Crystal & Space group & Functional & Result \\
\hline
InGa$_3$P$_2$Sb$_2$ & #160 & DFT (LDA) & volume of the unit cell (hexagonal axes) 599.2 Å³; number of atoms in the cell 24 \\
wurtzite InN & P63mc & DFT (LDA) & volume of the unit cell (4 atoms) 61.31 Å³ \\
Ag$_2$ZnO$_4$ (silver zinc oxide) & #88 & DFT-PBEsol & volume of the unit cell (28 atoms) 319.5 Å³ \\
KNaS$_2$O$_7$ & #2 & DFT-r2SCAN & volume of the unit cell (Z = 2) 305.1 Å³; volume per atom 13.87 Å³ \\
Cd5S2SeTe2 & R3m & PET-OMat-S (machine-learned potential) & volume of the unit cell (hexagonal axes) 923.3 Å³; number of formula units Z 3 \\
YInSe$_3$ (yttrium indium selenide) & #160 & MACE-MPA-0+D3(BJ) (machine-learned potential) & volume of the unit cell (hexagonal axes, 15 atoms) 428.9 Å³ \\
PHF$_2$ & #11 & r²SCAN+rVV10 & volume of the unit cell (Z = 2) 115.7 Å³ \\
CdSnPAs & #160 & DFT-PBEsol & volume of the unit cell (hexagonal axes, 12 atoms) 319.3 Å³ \\